Computed values

## CaCu₂Eu₂O₆ (space group No. 15), 151Eu Mössbauer spectrum
DFT-r2SCAN results
isomeric shift of Eu referred to EuF₃: -0.4 mm/s

## B₆F₂Li₂O₉ (space group No. 9)
DFT-r2SCAN results
shear modulus: 20 GPa
Young's modulus: 51 GPa

## film of rhombohedral KPrS₂(10-14) on cubic silicon(110), lattice match 2
r2SCAN+rVV10 results
separation work: 0.791 J/m²
minimum atom–atom distance between film and substrate: 2.25 Å
interface dipole barrier: -1.91 eV

## CdP2O6 (space group P212121)
DFT-r2SCAN results
hole mass parallel to the c-axis: 4.2 m_0
b-axis hole mass m_h,b: 9.6 m_0
hole mass along the a-axis: 15 m_0

## C₃₈H₃₂F₂N₂Si₂ (space group No. 2)
r2SCAN+rVV10 results
N-site V_zz: -10.3 ×10²¹ V/m²
asymmetry parameter η of the N EFG tensor: 0.31
absolute value of the nuclear quadrupole coupling constant of nitrogen: 5.07 MHz
highest zero-field quadrupole resonance frequency of the N nuclei: 4.19 MHz
Si-site V_zz: 7.00 ×10²¹ V/m²
asymmetry parameter η of the Si EFG tensor: 0.04

## Ag2InGaTe2Se2 (space group C2)
r2SCAN+rVV10 results
mean phonon frequency ⟨ω⟩ for Ag atoms: 75 1/cm
mean phonon frequency ⟨ω⟩ for In atoms: 119 1/cm
mean phonon frequency ⟨ω⟩ for Ga atoms: 166 1/cm
mean phonon frequency ⟨ω⟩ for Te atoms: 114 1/cm
mean phonon frequency ⟨ω⟩ for Se atoms: 145 1/cm

## amorphous Zr36La26Si26Ti12 oxide
r2SCAN+rVV10 results
remark: a learned potential made the glass
Cahill-Pohl lower limit to the thermal conductivity at 300 K: 0.95 W/(m·K)
Cahill–Pohl κ_min(T → ∞): 1.1 W/(m·K)
longitudinal sound velocity: 5.38 km/s
transverse acoustic velocity: 2.79 km/s

## CoS₆Ti₃ (space group No. 182)
DFT-HSE06 results
calculated spin-resolved band gap (one channel): 1.26 eV

## B₂Fe₅Si (space group No. 140)
DFT-r2SCAN results
average Fe Bader charge: 0.34 e
average Si Bader charge: -0.34 e
average B Bader charge: -0.68 e

## BaGd₂Te₄ (space group No. 62)
r2SCAN+rVV10 shifted to the HSE06 gap results
index of refraction for a-polarized light (589 nm): 3.20
b-axis refractive index at 589 nm: 3.35
n_c(589 nm): 3.30

## Ca₂In₉La (space group No. 139)
rVV10+U results
average DOS within approximately ±0.4 eV of the Fermi level: 0.520 states/eV per atom

## GdRhSi₂Tc (space group No. 119)
DFT-r2SCAN results
5d-projected local density of states at the Fermi level per eV per gadolinium atom: 0.62
4f-projected local density of states at the Fermi level per eV per gadolinium atom: 0.033
4d-projected local density of states at the Fermi level per eV per technetium atom: 1.02
4d-projected local density of states at the Fermi level per eV per rhodium atom: 0.25
3p-projected local density of states at the Fermi level per eV per silicon atom: 0.20

## Sc2MgRh2 (space group Immm)
DFT-r2SCAN results
⟨ε_2^inter⟩ (800–2500 nm): 29

## PdAuBi (space group Cmcm)
DFT-r2SCAN results
g(E_F): 0.30 per eV per atom

## BMgO₃Rb (space group No. 198)
DFT-r2SCAN results
first-neighbor distance r(B–O): 1.37 Å
first-neighbor distance r(Mg–O): 2.12 Å
first-neighbor distance r(Rb–O): 2.85 Å

## C8H14N6S2Zn (space group P-1)
r2SCAN+rVV10 results
mean Bader atomic volume of zinc: 11.4 Å³
mean Bader atomic volume of carbon: 8.3 Å³
mean Bader atomic volume of nitrogen: 13.3 Å³
mean Bader atomic volume of hydrogen: 6.2 Å³
mean Bader atomic volume of sulfur: 27.8 Å³

## SmBi (samarium bismuthide) (space group No. 225), electrons
r2SCAN + SOC results
remark: The undoped crystal's own electrons and holes change the coefficient by 10 μV/K or more up to 10²¹ per cm³ at 300 K, up to 10²¹ at 600 K and up to 10²¹ at 900 K, and the second set's often at heavier doping and lower temperature too. Those values hang on the overlap, and on giving electrons and holes the same relaxation time. r2SCAN can close a real gap. In the DFT code and without spin-orbit coupling, HSE06 gives these bands no gap
peak τ-scaled power factor σS²/τ at 300 K: 1.6 ×10¹⁰ W/(m K² s)
peak τ-scaled power factor σS²/τ at 600 K: 6.2 ×10¹⁰ W/(m K² s)
peak τ-scaled power factor σS²/τ at 900 K: 13 ×10¹⁰ W/(m K² s)

## GdHO₅S (space group No. 14), at 300 K
DFT-r2SCAN results
intragranular κ_lat along the a axis (grain size 100 nm): 2.3 W/(m·K)
lattice thermal conductivity κ_L of an individual 100 nm crystallite along the b axis: 1.6 W/(m·K)
grain-interior phonon thermal conductivity parallel to c at 100 nm grain size: 1.8 W/(m·K)

## In₃La₂Te₆Y (space group No. 12)
TM results
calculated largest eigenvalue gap in the neighborhood of the Fermi level: 0.299 eV
calculated E_LUMO − E_HOMO: 0.299 eV

## Ni₉Sc₂Sr (space group No. 166)
DFT-r2SCAN results
cell volume per atom: 13.6 Å3/atom

## Ag4SnSb (space group C2/m)
PET-OMAD-S (machine-learned potential) results
G_VRH: 20.91 GPa
VRH Young's modulus: 57.58 GPa
Hill-averaged Poisson ratio: 0.377
longitudinal acoustic velocity (polycrystalline average): 3.352 km/s
transverse elastic wave velocity in the polycrystal: 1.490 km/s
Debye temperature derived from elastic moduli: 185.2 K

## AsLa₆Mg₂₃ (space group No. 225)
DFT-r2SCAN results
real part ε_1 of the complex permittivity for 633 nm light: -14
imaginary part of the dielectric constant at a wavelength of 633 nm: 20

## C₂MgSc₄Sn (space group No. 187)
DFT-r2SCAN results
worst-axis ρ_0λ: 779 ×10⁻¹⁶ Ω m²

## film of trigonal magnesium bromide (0001) on rhombohedral NaInSe₂(01-12)
r2SCAN+rVV10 results
separation work: 0.120 J/m²
minimum atom–atom distance between film and substrate: 3.49 Å
interface dipole barrier: -0.112 eV

## monoclinic HfO2 (space group P21/c), Ca on Hf's site next to S on O's site
DFT-HSE06 results
remark: the host may rearrange around Ca_Hf–S_O(+6); Ca_Hf–S_O(+6) may not be converged; Ca_Hf–S_O(+4) may not be converged
transition level (6+/4+) above E_v: 0.39 eV
transition level (6+/4+) below E_c: 5.30 eV

## film of tetragonal tungsten disilicide (001) on monoclinic HZO(001) [ferroelectric hafnia (100)]
r2SCAN+rVV10 results
remark: this method failed a lab check: work of separation
separation work: 2.13 J/m²

## BiLiMg (space group No. 186)
DFT-HSE06 results
calculated lowest direct band-gap energy E_dir: 0.681 eV
experimental value: BiLiMg (antifluorite type, F-43m): band gap 0.4 eV

## Mg2Rh5InSi2 (space group P4/mbm)
DFT-r2SCAN results
small-sphere absorption in water over the 400–700 nm range: 21 μm²/μm³
small-sphere absorption in water over the 700–1350 nm range: 5.5 μm²/μm³

## CuGaTi (space group No. 74)
DFT-r2SCAN results
average Ti Bader charge: 1.17 e
average Cu Bader charge: -0.65 e
average Ga Bader charge: -0.51 e

## Sc4Pd5Pt (space group C2/m)
DFT-r2SCAN results
real part ε_1 of the complex permittivity for 633 nm light: -1.0
imaginary part of the dielectric constant at a wavelength of 633 nm: 15

## Br₅K₂ORe (space group No. 107)
r2SCAN+rVV10 results
average K Bader charge: 0.87 e
average Re Bader charge: 1.83 e
average O Bader charge: -0.77 e
average Br Bader charge: -0.56 e

## Ba₂MgO₆Pt (space group No. 225)
DFT-r2SCAN results
small-sphere absorption in water over the 400–700 nm range: 9.4 μm²/μm³
small-sphere absorption in water over the 700–1350 nm range: 13 μm²/μm³